Calculations on tetragonal MgYZn₂In (I-4m2, No. 119) with DFT-HSE06 yield a volume of the conventional unit cell (Z = 2) of 212.3 Å³.
With PET-OMat-S (machine-learned potential), we obtain for Heusler TaRu₂Al a unit-cell volume (Z = 4) of 236.5 Å³.
Calculations on rhombohedral BiGaO₃ (R3c, No. 161) with DFT-r2SCAN yield a unit cell volume (hexagonal axes, 30 atoms) of 364.5 Å³ and a volume per atom of 12.15 Å³.
With DFT-r2SCAN, we obtain for aragonite-type SrCO₃ a unit cell volume (Z = 4) of 258.4 Å³ and a volume per atom of 12.92 Å³.
Calculations on Ba2AuBi6 (Fm-3m) with r2SCAN+rVV10 yield a cell volume of 1203 Å³ and a number of formula units Z of 4.
With DFT-HSE06, we obtain for rhombohedral HgMg₂S₂Se (R3m, No. 160) a cell volume (hexagonal axes) of 447.6 Å³, a number of atoms in the cell of 18 and a volume per atom of 24.87 Å³.
With DFT-PBEsol, we obtain for orthorhombic CoP₄ (Immm, No. 71) a conventional cell volume of 145.0 Å³, a number of formula units Z of 2 and a volume per atom of 14.50 Å³.
Calculations on La2Y2N3F3 (Pm) with DFT-PBEsol yield a volume of the conventional unit cell (10 atoms) of 157.8 Å³.
With DFT (LDA), we obtain for CsCl-type NiGa a unit cell volume of 23.17 Å³ and a number of atoms in the cell of 2.
With DFT-r2SCAN, we obtain for monoclinic PdPtSi₂ (P2₁/m, No. 11) a unit cell volume of 119.5 Å³ and a number of atoms in the cell of 8.
Calculations on rhombohedral Ni₄SnSi₃ (R3, No. 146) with MACE-MPA-0 (machine-learned potential) yield a unit cell volume (hexagonal axes) of 303.5 Å³ and a number of formula units Z of 3.
With DFT-r2SCAN, we obtain for monoclinic Ta₂NiSi₂ (C2/m, No. 12) a volume of the conventional unit cell of 279.2 Å³, a number of atoms in the cell of 20 and a volume per atom of 13.96 Å³.
Calculations on trigonal LaAgMo₂O₈ (P-3m1, No. 164) with DFT-r2SCAN yield a volume of the conventional unit cell (Z = 1) of 215.2 Å³.
With optPBE-vdW, we obtain for Ga3In2As4Sb (Cm) a conventional cell volume (20 atoms) of 551.5 Å³.
With r2SCAN+rVV10, we obtain for Hf4As2Te3 (R3m) a volume of the unit cell (hexagonal axes, Z = 3) of 645.8 Å³ and a volume per atom of 23.92 Å³.
Calculations on CsMgBr3 (Pm-3m) with DFT-r2SCAN yield a conventional cell volume of 156.6 Å³, a number of atoms in the cell of 5 and a volume per atom of 31.33 Å³.
Calculations on orthorhombic Ca₈BiSbTe₄Br₂ (C222, No. 21) with DFT-PBEsol yield a unit-cell volume of 987.1 Å³ and a number of formula units Z of 2.
Calculations on Sb2Se3 (P-3m1) with r2SCAN+D3(BJ) yield a unit cell volume of 137.6 Å³, a number of formula units Z of 1 and a volume per atom of 27.51 Å³.
Calculations on tetragonal ZnTiGa₂ (P4/mmm, No. 123) with MS-B86bl yield a volume of the unit cell of 59.61 Å³, a number of atoms in the cell of 4 and a volume per atom of 14.90 Å³.
Calculations on monoclinic In₂C₃N₆ (C2/m, No. 12) with DFT-PBEsol yield a cell volume V of 252.1 Å³ and a number of atoms in the cell of 22.
Calculations on monoclinic Ti₂Ni₃As₄ (P2₁/m, No. 11) with r2SCAN+rVV10 yield a volume of the unit cell (Z = 2) of 264.1 Å³.
Calculations on rhombohedral Ca₂Ir₃Si (R-3m, No. 166) with DFT-PBEsol yield a cell volume V (hexagonal axes, Z = 3) of 303.8 Å³.
Calculations on monoclinic Lu₃Pd₆AgAu₂ (C2/m, No. 12) with HSE12s yield a cell volume of 418.1 Å³ and a number of formula units Z of 2.
Calculations on trigonal In₄Al₂PSb₅ (P3m1, No. 156) with GAM yield a volume of the unit cell of 406.1 Å³ and a number of formula units Z of 1.